According to r²SCAN, Ac5O12Sn2 (C2/m) has an average Ac Bader charge of 2.29 e, an average Sn Bader charge of 2.50 e and an average O Bader charge of -1.37 e.

According to r²SCAN, PdP3 (Im-3) has an average Pd Bader charge of 0.03 e and an average P Bader charge of -0.01 e.

At the r2SCAN+U level, NiO8Pu2 (C2/m) shows an average Ni Bader charge of 1.46 e, an average Pu Bader charge of 2.78 e and an average O Bader charge of -0.88 e.

According to r2SCAN+U, RbPuBrCl3 (C2/m) has an average Rb Bader charge of 0.89 e, an average Pu Bader charge of 2.04 e, an average Br Bader charge of -0.70 e and an average Cl Bader charge of -0.74 e.

According to r²SCAN, Ca4YMg5 (P4/mmm) has an average Ca Bader charge of 1.20 e, an average Y Bader charge of 0.91 e and an average Mg Bader charge of -1.14 e.

According to r2SCAN+U, F5VY (C2/c) has an average Y Bader charge of 2.41 e, an average V Bader charge of 1.64 e and an average F Bader charge of -0.81 e.

At the r2SCAN+U level, Ca2NpO6Pb (R3) shows an average Ca Bader charge of 1.60 e, an average Pb Bader charge of 1.40 e, an average Np Bader charge of 2.78 e and an average O Bader charge of -1.23 e.

At the r²SCAN level, aragonite-type barium carbonate shows an average Ba Bader charge of 1.68 e, an average C Bader charge of 2.33 e and an average O Bader charge of -1.34 e.

At the r²SCAN level, Ir5NbZr6 (Cmmm) shows an average Zr Bader charge of 1.58 e, an average Nb Bader charge of -0.30 e and an average Ir Bader charge of -1.83 e.

According to r2SCAN+U, Ca7Mn5O22SrTi3 (P1) has an average Sr Bader charge of 1.59 e, an average Ca Bader charge of 1.60 e, an average Mn Bader charge of 1.81 e, an average Ti Bader charge of 2.31 e and an average O Bader charge of -1.31 e.

According to r²SCAN, cubic lanthanum aluminate (Pm-3m) has an average La Bader charge of 2.15 e, an average Al Bader charge of 2.60 e and an average O Bader charge of -1.58 e.

At the r²SCAN level, CoPt6Rh2 (Fmmm) shows an average Co Bader charge of 0.73 e, an average Rh Bader charge of 0.20 e and an average Pt Bader charge of -0.19 e.

At the r2SCAN+rVV10 level, Bi2KRb5 (P-6m2) shows an average Rb Bader charge of 0.66 e, an average K Bader charge of 0.69 e and an average Bi Bader charge of -2.00 e.

At the r2SCAN+rVV10 level, Al2GaSb3 (Cc) shows an average Ga Bader charge of 0.40 e, an average Al Bader charge of 1.81 e and an average Sb Bader charge of -1.34 e.

According to r2SCAN+rVV10, cesium tetrabromopalladate(II) (P4/mmm) has an average Cs Bader charge of 0.84 e, an average Pd Bader charge of 0.44 e and an average Br Bader charge of -0.53 e.

According to r²SCAN, MgAu6Sb (P4/mmm) has an average Mg Bader charge of 1.66 e, an average Au Bader charge of -0.36 e and an average Sb Bader charge of 0.49 e.

According to r2SCAN+U, cobalt trifluoride (C2/c) has an average Co Bader charge of 2.04 e and an average F Bader charge of -0.68 e.

At the r²SCAN level, beta-AlB4Lu shows an average Lu Bader charge of 1.70 e, an average Al Bader charge of 2.23 e and an average B Bader charge of -0.98 e.

According to r²SCAN, Cu3Y4Zn (Pmmm) has an average Y Bader charge of 1.50 e, an average Cu Bader charge of -1.53 e and an average Zn Bader charge of -1.42 e.

At the r2SCAN+U level, Ag2F5Ni (Pbam) shows an average Ag Bader charge of 1.05 e, an average Ni Bader charge of 1.50 e and an average F Bader charge of -0.72 e.

At the r²SCAN level, zircon-type scandium vanadate shows an average Sc Bader charge of 2.18 e, an average V Bader charge of 2.27 e and an average O Bader charge of -1.11 e.

At the r2SCAN+rVV10 level, Bi2PuRb3S6 (C2/m) shows an average Rb Bader charge of 0.80 e, an average Bi Bader charge of 1.38 e, an average Pu Bader charge of 1.83 e and an average S Bader charge of -1.16 e.

At the r²SCAN level, Ag2Ba6N (P21/c) shows an average Ba Bader charge of 0.93 e, an average Ag Bader charge of -1.75 e and an average N Bader charge of -1.87 e.

According to r²SCAN, Ag2Y3Zn9 (Immm) has an average Y Bader charge of 1.65 e, an average Ag Bader charge of -0.61 e and an average Zn Bader charge of -0.41 e.